C20H11Cl2F3N4 in P-1 | r2SCAN+rVV10 | carbon 2p occupation number per atom 2.6 | occupied C 2p band centre relative to the VBM -5.35 eV | hydrogen 1s occupation number per atom 0.7 | occupied H 1s band centre relative to the VBM -6.21 eV | nitrogen 2p occupation number per atom 3.2 | occupied N 2p band centre relative to the VBM -4.31 eV
tetragonal Al3AgAs2Se2 in P-4m2, No. 115 | HSE06 | calculated minimum direct band gap 2.11 eV
YRh3 in R-3m | r2SCAN | volume per atom 17 Å^3/atom
ScCoGa in P-62m | r2SCAN | magnetization M 0.0 μB/atom
rhombohedral Nb2Hf2Ba3KO12 in R-3m, No. 166 | r2SCAN+rVV10 | ω_p,b 2.13 eV | ħω_p,c 0.16 eV | intraband plasma frequency maximised over crystal directions 2.13 eV
monoclinic Ta2CuSr3O9 in C2/m, No. 12 | r2SCAN | Cu–O nearest-neighbor distance 1.91 Å | Ta–O nearest-neighbor distance 1.91 Å | Sr–O nearest-neighbor distance 2.66 Å
cubic V4ZnS8 in F-43m, No. 216, carriers: electrons | HSE06 (remark: without spin-orbit coupling) | minimum same-k energy spacing from the lowest conduction band to the next near the conduction band minimum in HSE06 0.00 eV | smallest vertical energy difference, up to 5 eV, between the electron band and the next band near the conduction band edge in HSE06 0.00 eV
LaGdCu2O2Te2 in P4mm | r2SCAN | mean local plus induced spin moment per Gd atom 7 μ_B
YZrSb in P4/nmm | r2SCAN+rVV10 | magnetization M 0.2 μB/atom
MoWFe6Si4 in I4/mmm | PBEsol | volume per atom 11 Å^3/atom
monoclinic V2CrLiO7 in C2, No. 5 | r2SCAN + SOC | magnetocrystalline anisotropy constant 0.0016 MJ/m³ | magnetocrystalline anisotropy energy 0.0013 meV per magnetic atom | spin contribution to the magnetization 0.27 T
trigonal Ti3TeS5 in P3m1, No. 156 | r2SCAN+rVV10 | Fermi-level DOS including spin-orbit effects 0.25 per eV per atom